First-principles data

crystal; symmetry; case; functional; remark; energy difference ΔE with respect to the unstrained lattice [meV/atom]; σ_uniaxial (tensile > 0) [GPa]
alpha-lead(II) oxide; P4/nmm; +1.5% strain applied along the [001] axis; rev-vdW-DF2; doubtful: the pseudopotential, basis or grid may have caused an error; 0.001; 0.225